r2SCAN+U+rVV10 predicts that Cu(HSeO3)2·2H2O (P2_1/c) has a magnetic moment of 0.00 μB per atom. r2SCAN gives PdB (P1) a magnetic moment of 0.00 μB per atom. r2SCAN+U gives CaV2(PO4)2 (C2/c) a magnetic moment of 0.00 μB per atom. r2SCAN gives TiCu2O4 (Fd-3m) (in the unit cell of Fe2TiO4) a magnetic moment of 0.29 μB per atom. r2SCAN predicts that W2MoMn5B2 (P4/mbm) has a magnetic moment of 0.00 μB per atom. HISS gives C10H24N2NiO6 (C2) (under 2 GPa pressure) a magnetic moment of 0.05 μB per atom. r2SCAN predicts that IrHg3K2O6 (C2/m) has a magnetic moment of 0.00 μB per atom. r2SCAN gives Ni4RhFe (Amm2) a magnetic moment of 1.12 μB per atom. r2SCAN gives SnSc2Te4 (C2/m) a magnetic moment of 0.00 μB per atom. r2SCAN predicts that NiTb3Si2 (Pnma) (remark: 4f moments left out; the magnetic order is undecided) has a magnetic moment of 0.15 μB per atom. r2SCAN+rVV10 gives BaBeSiO4 (P63) a magnetic moment of 0.00 μB per atom. r2SCAN gives Al3Si (Pm-3m) a magnetic moment of 0.00 μB per atom. r2SCAN+rVV10 predicts that OsBr6Cl2 (P2_1/c) has a magnetic moment of 0.00 μB per atom. r2SCAN+U predicts that TiZnBaF7 (P2_1/c) has a magnetic moment of 0.10 μB per atom. HSE06 gives L12 Ni3Cr (Pm-3m) a magnetic moment of 1.27 μB per atom. r2SCAN gives Ni2RhPt8 (P-1) a magnetic moment of 0.50 μB per atom. r2SCAN predicts that double perovskite IrZnLa2O6 has a magnetic moment of 0.10 μB per atom. r2SCAN+rVV10 gives Al12Cd4BaSe9S12 (Cm) a magnetic moment of 0.00 μB per atom. r2SCAN+rVV10 gives LuDyCs2Se2S2 (Pm) (remark: 4f moments left out) a magnetic moment of 0.00 μB per atom. r2SCAN gives Al4CuMn3 (Pmmm) a magnetic moment of 0.00 μB per atom. r2SCAN gives Sc5MgBi3 (P63/mcm) a magnetic moment of 0.47 μB per atom. r2SCAN predicts that V4Co3CaO12 (Im-3) (remark: the magnetic order is undecided) has a magnetic moment of 0.35 μB per atom. r2SCAN predicts that LiSr6Tl (I4/mmm) has a magnetic moment of 0.00 μB per atom. r2SCAN+U gives AlFeY2O6 (P2_1/c) a magnetic moment of 0.00 μB per atom. r2SCAN+rVV10 gives C14H12CoN8 (P-1) a magnetic moment of 0.09 μB per atom. HSE06 gives Y3LaC2S2 (R-3m) a magnetic moment of 0.00 μB per atom. HSE06+D3 predicts that Al5Sc3O12 (Ia-3d) has a magnetic moment of 0.00 μB per atom. r2SCAN gives Pd3Mn (I4/mmm) a magnetic moment of 0.00 μB per atom. r2SCAN predicts that AgNiMg2 (P4/mmm) has a magnetic moment of 0.00 μB per atom. r2SCAN predicts that Ta2CN (I4_1/amd) has a magnetic moment of 0.00 μB per atom. r2SCAN gives KAu2Tl (Pmma) a magnetic moment of 0.00 μB per atom. SCAN+rVV10 gives Sn2Mn2Tm (I4/mmm) a magnetic moment of 1.72 μB per atom.